crystal; space group; functional; result
YInGaAlN₄; Pm; r2SCAN; "volume of the conventional unit cell 108.0 Å³; number of formula units Z 1"
TiNbCN; P4mm; SOGGA; unit cell volume (Z = 2) 81.25 Å³
ThCo₂B₂N; I4/mmm; r2SCAN; volume of the conventional unit cell (12 atoms) 130.3 Å³
Ti₃C; Cmmm; MACE-MPA-0 (machine-learned potential); unit cell volume (Z = 2) 113.8 Å³